{"formula": "hexagonal GaGeInNi₃", "sg": "P-6m2, no. 187", "xc": "r²SCAN", "volume of the conventional unit cell [Å³]": 88.32, "number of atoms in the cell": 6}